Calculated properties

r²SCAN+rVV10 run on NbBiSe2 (space group P-6m2), wavelength: 633, thickness: 10 finished: metric chroma (C*) = 7, α_sol (flat surface) = 47 %, visible light transmittance of a 10 nm thick film = 38 %, width of the photon-energy range with indefinite permittivity = 0.51 eV
GGA-PBE run on Zr2Y2Te5 (space group P-3m1), wavelength: 800, thickness: 10 finished: metric chroma (C*) = 6, α_sol (flat surface) = 55 %, light transmittance τv of a layer of thickness 10 nm under daylight illumination = 42 %, width of the photon-energy range with indefinite permittivity = 0.14 eV, reflectivity difference ΔR between polarisations at λ = 800 nm = 2 points
r²SCAN+rVV10 run on Bi5Hg2Li5 (space group I4mm), wavelength: 1000, thickness: 10 finished: metric chroma (C*) = 4, α_sol (flat surface) = 15 %, light transmittance τv of a layer of thickness 10 nm under daylight illumination = 33 %, width of the photon-energy range with indefinite permittivity = 0.00 eV, reflectivity difference ΔR between polarisations at λ = 1000 nm = 32 points
GGA-PBEsol run on VHfP (space group I4/mmm), wavelength: 450, thickness: 10 finished: metric chroma (C*) = 1, α_sol (flat surface) = 41 %, light transmittance τv of a layer of thickness 10 nm under daylight illumination = 18 %, width of the photon-energy range with indefinite permittivity = 0.00 eV, reflectivity difference ΔR between polarisations at λ = 450 nm = 4 points
r²SCAN run on Au4ThCs (space group P6/mmm), wavelength: 633, thickness: 10 finished: metric chroma (C*) = 14, α_sol (flat surface) = 49 %, light transmittance τv of a layer of thickness 10 nm under daylight illumination = 55 %, width of the photon-energy range with indefinite permittivity = 0.39 eV, reflectivity difference ΔR between polarisations at λ = 633 nm = 40 points
r²SCAN+rVV10 run on Ga3Ca (space group I4_1/amd), wavelength: 633, thickness: 10 finished: metric chroma (C*) = 0.00, α_sol (flat surface) = 41 %, light transmittance τv of a layer of thickness 10 nm under daylight illumination = 16 %, width of the photon-energy range with indefinite permittivity = 0.58 eV, reflectivity difference ΔR between polarisations at λ = 633 nm = 2 points
GGA-PBEsol run on ReHf2 (space group I4/mmm), wavelength: 800, thickness: 10 finished: metric chroma (C*) = 2, α_sol (flat surface) = 45 %, visible light transmittance of a 10 nm thick film = 20 %, width of the photon-energy range with indefinite permittivity = 0.00 eV
r²SCAN run on Cd4BaNaAs4 (space group P2/m), wavelength: 1550, thickness: 10 finished: metric chroma (C*) = 12, α_sol (flat surface) = 69 %, light transmittance τv of a layer of thickness 10 nm under daylight illumination = 65 %, width of the photon-energy range with indefinite permittivity = 0.00 eV, reflectivity difference ΔR between polarisations at λ = 1550 nm = 10 points